Simulation summary

Calculations on MgCuPCl [Pmm2] with PW91 yield a unit cell volume of 90.95 Å³ and a number of atoms in the cell of 4.
Calculations on Ti5Ni2Be11 [R-3m] with DFT-r2SCAN yield a unit cell volume (hexagonal axes) of 577.8 Å³, a number of atoms in the cell of 54 and a volume per atom of 10.70 Å³.